{"compound": "Na2H4Te2O7", "space_group": "P-1", "method": "r2SCAN", "number of electrons in occupied 2p states per O atom": 5.0, "occupied O 2p band centre relative to the VBM [eV]": -2.60}